ZnMoN2 [P63/mmc, no. 194] by DFT-r2SCAN -> computed least direct gap 1.73 eV
CaBiI [C2/m, no. 12] by r2SCAN+rVV10 -> computed least direct gap 0.91 eV
CuB2PS2 [Cc] by r2SCANh -> computed least direct gap 2.09 eV, density 3.55 g/cm³, energy above competing phases 150 meV/atom
Rb2PdP2 [Cmcm] by DFT-HSE06 -> computed least direct gap 2.00 eV
15R-ZnS [R3m] by DFT-HSE06 -> computed least direct gap 3.40 eV; vs experiment: ZnS (cubic, F-43m): band gap 3.68 eV (298 K)
Cu2AlTeI3 [Cm, no. 8] by HSE06+D3 -> computed least direct gap 2.54 eV, density 5.39 g/cm³, energy above competing phases 35 meV/atom
KPO3 [Pnma] by DFT-HSE06 -> computed least direct gap 6.80 eV
LiCuAl2Se4 [Pc] by DFT-HSE06 -> computed least direct gap 3.06 eV